Simulation summary

Q: What does DFT-PBE give for PuPtZn (Imma)?
A: The net magnetisation is 0.00 μB per formula unit.

Q: What does PBEsol+SOC give for CaEuPBr (P2/m) (remark: another spin order may be lower)?
A: The net magnetisation is 6.91 μB per formula unit.

Task: estimate the DFT-r2SCAN result for nickel beryllium aluminum silicide (Ni₃BeAlSi) (Cmcm).
Answer: net magnetisation 0.00 μB per formula unit

Task: estimate the r²SCAN+rVV10 result for cesium tin chloride (Cs₂SnCl₄) (I4/mmm).
Answer: net magnetisation 0.00 μB per formula unit

Task: estimate the DFT-r2SCAN result for AuCu3-type UGe₃.
Answer: net magnetisation 0.00 μB per formula unit

Q: What does r²SCAN+rVV10 give for strontium magnesium nickel oxide (Sr₄Mg₃NiO₄) (P-4m2)?
A: The net magnetisation is 0.00 μB per formula unit.

Task: estimate the DFT-r2SCAN result for CeGdSb2 (R-3m) (remark: the magnetic order is undecided).
Answer: net magnetisation 0.00 μB per formula unit

Task: estimate the r²SCAN-L result for 1T-vanadium dichloride (remark: in its own antiferromagnetic order).
Answer: net magnetisation 0.00 μB per formula unit

Q: What does DFT-r2SCAN give for NiPt (P63/mmc)?
A: The net magnetisation is 1.1 μB per formula unit.

Task: estimate the DFT-r2SCAN result for Ca2Be(SeO4)F4 (I-4m2).
Answer: net magnetisation 0.00 μB per formula unit

Task: estimate the DFT-HSE06 result for SrLa₂Sc₂Al₂SiO₁₂ (I4₁/acd).
Answer: net magnetisation 0.00 μB per formula unit

Q: What does DFT-r2SCAN give for intermetallic CoNi₂Ir₃ (C2/m)?
A: The net magnetisation is 4.82 μB per formula unit.

Task: estimate the HSE06+D3 result for BHF₂ (Cmcm).
Answer: net magnetisation 0.00 μB per formula unit

Task: estimate the r²SCAN+rVV10 result for mercury cadmium zinc selenide (HgCd₂ZnSe₄) (P-42m).
Answer: net magnetisation 0.00 μB per formula unit

Task: estimate the r²SCAN+rVV10 result for lead indium gallium telluride (Pb₂InGaTe₅) (Cm).
Answer: net magnetisation 0.00 μB per formula unit

Q: What does r²SCAN+rVV10 give for lead zirconium nitride (Pb₂Zr₆N₅) (R-3m)?
A: The net magnetisation is 0.00 μB per formula unit.

Q: What does r²SCAN+U give for Ni₇In₂Si₈O₂₆ (P1) (remark: the magnetic order is undecided)?
A: The net magnetisation is 6.00 μB per formula unit.

Task: estimate the PBEsol+SOC result for intermetallic Mg₂MnNi₃ (P6₃/mmc).
Answer: net magnetisation 3.71 μB per formula unit

Q: What does DFT-r2SCAN give for La₃Y₃O₈(NO₃)₂ (P-1)?
A: The net magnetisation is 0.00 μB per formula unit.

Q: What does DFT-r2SCAN give for Ca3YCr4O12 (Pm) (remark: another spin order may be lower)?
A: The net magnetisation is 9.0 μB per formula unit.

Q: What does N12 give for intermetallic Mn₃Pt₄Ni₄ (Immm) (remark: not the ground state)?
A: The net magnetisation is 11.33 μB per formula unit.

Q: What does DFT-PBEsol give for intermetallic NiIr₃ (Pm-3m)?
A: The net magnetisation is 1.45 μB per formula unit.

Task: estimate the DFT-r2SCAN result for sodium platinum boride (NaPt₃B₂) (P6/mmm).
Answer: net magnetisation 0.00 μB per formula unit

Q: What does DFT-r2SCAN give for CaLa(O₂)₂F (P1)?
A: The net magnetisation is 0.00 μB per formula unit.